First-principles data

When GaPtNp [P2_13] is calculated with r2SCAN, the unit cell volume is 273.5 Å³ and the number of atoms in the cell is 12.
We ran r2SCAN on Hg3LiPd2Y6 [I4mm] and found that its cell volume (Z = 2) is 574.0 Å³ and its volume per atom is 23.92 Å³.
We ran r2SCAN+SOC on AuHf4GeC2 [P-6m2] and found that its unit-cell volume is 128.4 Å³, its number of atoms in the cell is 8 and its volume per atom is 16.05 Å³.
When Hg3TlO2F3 [Pc] is calculated with r2SCAN+rVV10, the volume of the conventional unit cell is 291.8 Å³, the number of formula units Z is 2 and the volume per atom is 16.21 Å³.